At the DFT-r2SCAN level, Ba$_3$Ag$_3$In in #63 shows a stiffness coefficient c$_{11}$ of 45.0 GPa, a stiffness coefficient c$_{12}$ of 23.7 GPa, a stiffness coefficient c$_{13}$ of 29.6 GPa, a stiffness coefficient c$_{22}$ of 46.7 GPa, a stiffness coefficient c$_{23}$ of 19.3 GPa and a stiffness coefficient c$_{33}$ of 38.6 GPa.
According to DFT-r2SCAN, YbRuB$_4$ in #55 has a stiffness coefficient c$_{44}$ of 180 GPa, a stiffness coefficient c$_{55}$ of 186 GPa and a stiffness coefficient c$_{66}$ of 216 GPa.
At the r²SCAN+U level, CaFe$_6$O$_{10}$ in #2 shows a bulk modulus K of 145 GPa.
At the DFT-PBEsol level, ZrTaRu2 in P4/mmm shows a formation enthalpy of -0.46 eV/atom.
According to DFT-r2SCAN, ReRuOs in #63 has a bulk modulus K of 389 GPa.
At the DFT-r2SCAN level, InF3 in Pm-3m shows a bulk modulus K of 97 GPa.
At the r²SCAN+rVV10 level, Ag$_2$HfCl$_6$ in #162 shows a closest Hf–Cl contact distance of 2.47 Å and a closest Ag–Cl contact distance of 2.75 Å.
According to r²SCAN+U, MnAlF$_5$ in #15 has a bulk modulus K of 82 GPa.
At the DFT-HSE06 level, LiAgGa2Te4 in I-4 shows a lowest zone-center optical phonon frequency (negative if imaginary) of 40.70 cm⁻¹.
At the DFT-r2SCAN level, Ru2RhGa3 in P4/mmm shows a cell volume per atom of 13.5 Å^3/atom.
According to r²SCAN+rVV10, Na$_2$PbUTe$_4$ in #10 has a conduction-band effective mass along b of 2.8 m₀ and an effective mass of electrons in the [10−1] direction of 30 m₀.
According to DFT-PBEsol, CsTaCl6 in C2/m (remark: without LO-TO splitting) has a highest-frequency Γ mode without LO–TO splitting of 372 cm⁻¹.
At the r²SCAN+SOC level, As$_2$Te$_2$S in #2 shows a spin-splitting energy ΔE (VB) of 0.00 meV, a linear spin-splitting coefficient for holes of 0.00 eV Å, an energy separation of the spin-split conduction bands of 0.00 meV and a spin-splitting parameter α of the conduction band of 0.00 eV Å.
At the DFT-r2SCAN level, HfZrO4 in P4/nbm shows a formation enthalpy of -3.72 eV/atom.
According to r²SCAN+rVV10, C$_{20}$H$_{24}$N$_2$O$_6$ in #2 has an effective hole mass along a direction 10° from the a axis of 3.1 m₀ and a hole effective mass m$_h$* at 13° from the b* axis of 8.5 m₀.
At the DFT-r2SCAN level, BaMg$_2$Ag$_2$In$_2$ in #166 shows an ε$_1$ at 633 nm of -2.1 and an imaginary relative permittivity (2nk) at 633 nm of 10.
At the PBEsol+DMFT level, $\mathrm{Fe_{Ni}}$ in NiIn$_2$Te$_4$ in #82 (1-in-5 replacement) shows a largest long-lived d-shell local moment in the paramagnetic state of 3.168 μB and a largest instantaneous d-shell moment m$_{inst}$ of 3.248 μB.
At the DFT-r2SCAN level, ScHfZnGa in #99 shows a net magnetization of 0.02 μ_B/atom.
According to DFT-HSE06, $\mathrm{Y_{La}}$ in La$_3$YO$_6$ in #148 has a transition level ε(0/2+) measured from the VBM of 0.57 eV, a transition level ε(0/2+) measured down from the CBM of 4.82 eV, a transition level ε(-/0) measured from the VBM of 5.24 eV and a transition level ε(-/0) measured down from the CBM of 0.15 eV.
At the DFT-r2SCAN level, MoZr/zirconia (remark: a learned potential made the glass; this method failed a lab check: effective work function on HfO₂) shows an effective gate work function φ$_m$,eff of 3.80 eV.
According to DFT-r2SCAN, KTl$_2$F$_8$ in #12 has a net magnetization of 0.09 μ_B/atom.
At the r²SCAN+rVV10 level, LaMn$_2$Ga$_2$ in #139 (remark: not the ground state) shows a formation enthalpy of -0.45 eV/atom.
According to DFT-r2SCAN, PtNiGe$_2$Si$_2$ in #166 (under uniaxial strain of +2.4% in the [0001] direction, other dimensions fixed) (remark: without LO-TO splitting) has a highest-frequency Γ mode without LO–TO splitting of 279 cm⁻¹.
According to DFT-r2SCAN, Al$_2$(HPO$_3$)$_3$·4H$_2$O in #4 has an E_above_hull of 2 meV per atom, an E$_{coh}$ of 4.50 eV/atom and a D$_{calc}$ of 2.14 g/cc.